Computed values

Task: estimate the MACE-MPA-0 (machine-learned potential) result for tetragonal Nb₂Ni (space group P4/nmm).
Answer: unit cell volume 94.78 Å³ and number of formula units Z 2

Q: What does PET-OMat-S (machine-learned potential) give for rhombohedral YTaC₂ (space group R-3m)?
A: The unit cell volume (hexagonal axes) is 158.1 Å³ and the number of formula units Z is 3.